dialuminum tritelluride [Imm2] / DFT (PBEsol) / unit cell volume (10 atoms) 311.0 Å³
Sr₃Al₂Ge₂ [Immm] / r2SCAN meta-GGA / unit cell volume (Z = 2) 396.8 Å³ / volume per atom 28.34 Å³
InGa4As2N2Sb [Cm] / r2SCAN meta-GGA / unit cell volume (20 atoms) 389.8 Å³
ZrTa₃C₄ [Cmmm] / DFT (PBEsol) / unit cell volume (Z = 2) 181.1 Å³
SrSc₂Si₂ [P4mm] / DFT (PBE) / unit cell volume 158.8 Å³ / number of formula units Z 1 / volume per atom 31.75 Å³
PdTl₂ [I4/mcm] / r2SCAN meta-GGA / unit cell volume (12 atoms) 270.5 Å³ / volume per atom 22.54 Å³
Cu2Pd5 [C2/m] / EAM (force field) / unit cell volume 196.5 Å³ / number of formula units Z 2
Cu2ZnBr4 [P-42m] / HSE06 hybrid DFT / unit cell volume (Z = 1) 184.6 Å³ / volume per atom 26.37 Å³
Cu₆PbWS₈ [F-43m] / PBEsol+U / unit cell volume 1265 Å³ / number of formula units Z 4 / volume per atom 19.76 Å³
CuAu-ordered InGaP2 [P-4m2] / revTPSS / unit cell volume 91.87 Å³ / number of formula units Z 1
RbLi₂VSe₄ [I-42m] / r2SCAN+rVV10 / unit cell volume 420.2 Å³ / number of atoms in the cell 16
SnTeS₄ [P2/c] / r2SCAN meta-GGA / unit cell volume (Z = 2) 304.9 Å³
C₆H₁₂BO₄N₂Br [P1] / r2SCAN+rVV10 / unit cell volume 264.4 Å³ / number of formula units Z 1 / volume per atom 10.17 Å³
Sc₂InGaN₄ [R3m] / r2SCAN meta-GGA / unit cell volume (hexagonal axes, 24 atoms) 268.5 Å³
barium selenate [F-43m] / DFT (PBEsol) / unit cell volume (24 atoms) 435.8 Å³
eta-carbide-type Ti₄Cu₂O / r2SCAN meta-GGA / unit cell volume (112 atoms) 1477 Å³
Gd₂Hg [I4/mmm] / r2SCAN+rVV10 / unit cell volume 168.1 Å³ / number of atoms in the cell 6 / volume per atom 28.02 Å³
ZrOF [P4/mmm] / r2SCAN meta-GGA / unit cell volume (3 atoms) 40.08 Å³ / volume per atom 13.36 Å³
sodium monosilicide [C2/c] / DFT (PBE) / unit cell volume 776.0 Å³ / number of formula units Z 16
V₄GaB [P4/mcc] / DFT (PBEsol) / unit cell volume (12 atoms) 144.7 Å³
Ba₃Ca₇Ga₄ [C2/m] / r2SCAN meta-GGA / unit cell volume (28 atoms) 998.2 Å³ / volume per atom 35.65 Å³
Se₁₈Br₂ [C2] / r2SCAN+rVV10 / unit cell volume (Z = 2) 1102 Å³
Zr₂SnPtS₈ [C2/m] / GFN1-xTB (tight binding) / unit cell volume (24 atoms) 486.0 Å³
C₄N₅S₃ [P-1] / HSE06+D3(BJ) / unit cell volume 325.0 Å³ / number of atoms in the cell 24
Co₉Cu [Amm2] / PET-OMat-S (machine-learned potential) / unit cell volume 218.1 Å³ / number of formula units Z 2
HfTaAg [P4/nmm] / HSE03 / unit cell volume 114.3 Å³ / number of formula units Z 2 / volume per atom 19.05 Å³
La2AuCoSb4 [P-4m2] / PET-OMat-S (machine-learned potential) / unit cell volume (Z = 1) 205.9 Å³ / volume per atom 25.74 Å³
CoRhF₆ [P-1] / r2SCAN+U / unit cell volume 97.60 Å³ / number of formula units Z 1 / volume per atom 12.20 Å³
B2 LaTl / r2SCAN meta-GGA / unit cell volume 62.92 Å³ / number of formula units Z 1
Ag4I3Cl [Pm-3m] / DFT-LDA / unit cell volume 195.2 Å³ / number of formula units Z 1 / volume per atom 24.40 Å³
Ni2AgIr4 [Imm2] / PET-OMat-S (machine-learned potential) / unit cell volume 196.0 Å³ / number of atoms in the cell 14
Pb4SSe3 [Pmmm] / PET-MAD-S 1.6 (machine-learned potential) / unit cell volume 231.0 Å³ / number of formula units Z 1